Computed values

- triclinic B14 Ba4 O31 Pb2 Zn4 (#1): r2SCAN + spin-orbit coupling valence-band spin-splitting energy 0.00 meV, spin-splitting parameter α of the valence band 0.06 eV Å, spin-splitting energy ΔE (CB) 66 meV
- YLuInO2 (I4mm): r²SCAN mean atomic volume 20.1 Å3/atom
- In(101) on a rock salt-structured MgO(001) substrate: r2SCAN+rVV10 with HSE06 band edges Schottky barrier to the conduction band 3.39 eV
- cubic Hf4 N1 (#221): r²SCAN reflection dip wavelength λ_dip 430 nm, minimum reflectance of the dip 45 %
- monoclinic pentascandium octachloride (#12): r2SCAN+rVV10 (remark: metallic, and in good metals electrons carry most of the heat) ratio of bulk to shear moduli (K/G) 1.54, longitudinal speed of sound 4.37 km/s, shear wave velocity 2.57 km/s, average sound velocity 2.85 km/s, T_Debye 297 K, minimum phonon thermal conductivity 0.65 W m-1 K-1
- Li4SrCaSi2O8 (Pbcm): r²SCAN E_form -2.91 eV/atom
- rhombohedral B2 Pt7 Sr3 (#166): r²SCAN bare conduction-electron plasma energy Ep 3.12 eV, lowest bare plasma energy over all polarisations 2.47 eV, lowest plasmon energy 22.16 eV, plasmonic figure of merit −ε′/ε″ at 633 nm 0.45, opaque-surface solar absorptance α_sol 40 %, luminous transmittance of a 10 nm thick film 31 %
- monoclinic C1 N2 Zr8(001) slab (#12), outermost layer Zr4N, subsurface C: r²SCAN N surface-atom displacement along the outward normal, referenced to the slab center -0.05 angstrom
- m-hafnium oxide, S_O-F_i complex: r²SCAN (remark: S_O–F_i can rearrange into a lower defect) (1+/2+) double donor level above the valence band 1.06 eV, (1-/1+) transition level above the valence band 1.95 eV
- orthorhombic C1 Te1 Th1 Zr2 (#63): r²SCAN mean atomic volume 21.5 Å3/atom
- germanium-I, Bi_Ge-Sn_Ge complex: HSE net spin moment at charge +1 0 μ_B
- Y2Br2Cl (C2/m): r2SCAN+rVV10 valence-band separation Ev1 − Ev2 0.18 eV
- tetragonal zinc sulfide (#136): HSE calculated E_gap 3.42 eV [lab value: ZnS (sphalerite, F-43m): band gap 3.6 eV (at Γ)]
- Sc5Ge4 (Pnma), at 300 K: r²SCAN 100 × F_cubic/F_harmonic at classical thermal displacements 17, percentage of the inverse lifetime of heat-carrying phonons due to four-phonon collisions 6, percentage of lattice thermal conductivity from wave-like tunnelling 13
- cubic dysprosium oxide, Dy_i center: HSE FWHM at 300 K of the luminescence from hole capture by a centre of charge +2 0.57 eV
- tetragonal Ag2 Sn2 Y1 (#139): r²SCAN bare conduction-electron plasma energy Ep 4.14 eV, lowest bare plasma energy over all polarisations 3.95 eV, lowest plasmon energy 12.61 eV, plasmonic figure of merit −ε′/ε″ at 633 nm 0.07, opaque-surface solar absorptance α_sol 44 %, luminous transmittance of a 10 nm thick film 28 %
- BiNbO4 (C2): r²SCAN main component Vzz of the EFG tensor at Bi 42.4 ×10²¹ V/m², η of the EFG at Bi 0.91, absolute value of eQV_zz/h at the bismuth nucleus 433 MHz, highest NQR transition frequency for Bi 67.1 MHz, main component Vzz of the EFG tensor at Nb -14.7 ×10²¹ V/m², η of the EFG at Nb 0.33
- TiSnO3 (P21/m), interstitial H, in the growth that favours it most: r2SCAN+rVV10 with HSE06 band edges (remark: further charges may be stable) formation energy in the +1 charge state with the Fermi level at the valence band maximum -0.47 eV, formation energy in the 0 charge state with the Fermi level at the valence band maximum 1.68 eV, formation energy in the -1 charge state with the Fermi level at the valence band maximum 3.88 eV
- Rb2LiLa(BO3)2 (P21/c): r²SCAN elastic constant C11 96.1 GPa, elastic constant C12 37.5 GPa, elastic constant C13 42.4 GPa, elastic constant C22 92.6 GPa, elastic constant C23 30.5 GPa, elastic constant C33 106 GPa
- Ca2V2O7(101) (P-1)/Ta2O5(111) (C2/c) heterostructure: r2SCAN+rVV10 with HSE06 band edges valence-band offset (Ca2V2O7 minus Ta2O5) -0.32 eV, conduction-band offset (Ca2V2O7 minus Ta2O5) -0.50 eV
- hexagonal C2 Ga1 Mg1 Ti4 (#187): r²SCAN Ti 3d PDOS at EF (states/eV/Ti atom) 0.70, Ga 4s PDOS at EF (states/eV/Ga atom) 0.026, Ga 4p PDOS at EF (states/eV/Ga atom) 0.16, C 2p PDOS at EF (states/eV/C atom) 0.050
- tetragonal Be1 Ga2 La2 O7 (#113): r²SCAN main component Vzz of the EFG tensor at La -20.5 ×10²¹ V/m², η of the EFG at La 0.01, absolute value of eQV_zz/h at the lanthanum nucleus 102 MHz, highest NQR transition frequency for La 21.9 MHz, main component Vzz of the EFG tensor at Be -0.02 ×10²¹ V/m², η of the EFG at Be 0.00
- inverse spinel magnesium gallate (#74), Ce_Mg center: r2SCAN with HSE06 band edges (remark: further charges may be stable) (1+/2+) double donor level above the valence band 3.32 eV, (1+/2+) double donor level below the conduction band 1.23 eV
- monoclinic As1 Ca2 O7 V1 (#8): r²SCAN Raman shift of the strongest line 892 cm-1, % of total integrated Raman intensity in the dominant peak 28, Raman efficiency dS/dΩ of the most intense line 140 ×10⁻⁹ per cm per sr, total Raman scattering efficiency 490 ×10⁻⁹ per cm per sr, mean ε∞ 3.16
- Ca2IrCuC (P4/mmm): HSE bulk modulus 79 GPa
- hexagonal Co1 Cr1 (#187): r²SCAN calculated E_gap 0.00 eV
- monoclinic Ag2 Cs3 I1 (#15): r²SCAN (remark: doubtful) me* 0.74 mₑ
- trigonal Al1 As1 Si6 (#156): derived from Boltzmann transport at a constant relaxation time (r2SCAN's bands fitted to HSE06's, with spin-orbit coupling), and from Boltzmann transport with scattering in proportion to the density of states (r2SCAN's bands fitted to HSE06's, with spin-orbit coupling) S (undoped, T = 300 K, consensus of the CRTA and DOS scattering models) -146 μV/K
- trigonal Al1 P1 Si1 (#156), at 600 K: r²SCAN lattice thermal conductivity along the a axis 41 W m-1 K-1, κL along b 41 W m-1 K-1, c-axis lattice thermal conductivity 35 W m-1 K-1
- hexagonal C1 Si1 V2 (#194): r2SCAN+DMFT at 600 K with a fixed double counting, paramagnetic DMFT spectral gap in the paramagnetic state 0.0 eV, DFT+DMFT mass enhancement factor 1.20, DMFT local moment μ_loc (instantaneous) 1.744 μ_B, long-time μ_loc (DMFT) 0.10 μ_B
- trigonal C2 Nb3 (#164): G₀W₀@r2SCAN excited-electron lifetime at 2 eV from one-shot GW 8.6 fs, single-shot GW inelastic MFP of excited electrons at 2 eV 4.2 nm, single-shot GW inelastic MFP of excited electrons at 5 eV 0.8 nm, G0W0 hole lifetime at 2 eV 4.2 fs, hole λ_inel (2 eV, G₀W₀) 1.15 nm
- orthorhombic ordered W0.5Mo0.5N2 (#51): r²SCAN density 9.81 g/cm3, cohesive energy per atom 5.85 eV/atom